First-principles data

Crystal, Symmetry, System, Theory, Result
orthorhombic CdMg3S3Se, "Pmm2, orthorhombic", -, PBEsol+D3(BJ)-ATM, hole conductivity effective mass (directional harmonic mean) 0.558 m_0; Hill shear modulus 16.18 GPa; Hill-averaged Young's modulus 44.48 GPa; Poisson's ratio (Voigt–Reuss–Hill average) 0.375; polycrystalline longitudinal sound velocity 5.019 km/s
tetragonal Li4ZrS4 (lithium zirconium sulfide), "I-42m, tetragonal", -, r2SCAN meta-GGA, hole conductivity effective mass (directional harmonic mean) 1.666 m_0; Hill shear modulus 14.36 GPa; Hill-averaged Young's modulus 36.45 GPa; c11 59.14 GPa; c12 12.89 GPa
Tl2K2SeS, Pmc21, 1 + 1 superlattice, r2SCAN meta-GGA, hole conductivity effective mass (directional harmonic mean) 1.523 m_0
monoclinic Cd2Si2P3Sb, "C2, monoclinic", -, r2SCAN+D3(BJ)-ATM, hole conductivity effective mass (directional harmonic mean) 0.217 m_0